r2SCAN+rVV10 with HSE06 band edges run on monolayer Mo0.5W0.5S2 stacked on monolayer MoTe2 (remark: this method failed a lab check: barrier for holes) finished: VBO (MoTe2 − Mo0.5W0.5S2) = 0.924 eV
r2SCAN+rVV10 with HSE06 band edges run on SnS on MoSSe (remark: this method failed a lab check: barrier for holes) finished: VBO (MoSSe − SnS) = -0.422 eV
r2SCAN+rVV10 with HSE06 band edges run on monolayer PtTe2 stacked on monolayer PtSeS (remark: unreliable, as it has next to no gap; this method failed a lab check: barrier for holes) finished: VBO (PtSeS − PtTe2) = -1.881 eV
r2SCAN+rVV10 with HSE06 band edges run on monolayer SnS stacked on monolayer In2Se3-down (remark: this method failed a lab check: barrier for holes) finished: VBO (In2Se3-down − SnS) = -0.383 eV